Compound  Symmetry  Functional  Absorption of a small sphere in water (400 to 700 nm) [μm²/μm³]  Absorption of a small sphere in water (700 to 1350 nm) [μm²/μm³]
Y₂Pt₄Zn₃Al  P-4m2  r2SCAN  24  4.7
Ti₄CrAl₃  P4/mmm  r2SCAN  12  4.1
Mg₂HfNb₃N₆  C2/m  r2SCAN  21  5.5
Sr₂Zn₄SnGe₃  P-4m2  r2SCAN  10  6.8
MgNi3B  Pm-3m  r2SCAN  22  5.2
Mg₃PdIn₃Ge₂  P-62m  r2SCAN  10  2.7
YMg₂Ag₂  P-3m1  r2SCAN  23  6.4
YGe₂  Cmmm  r2SCAN  17  5.5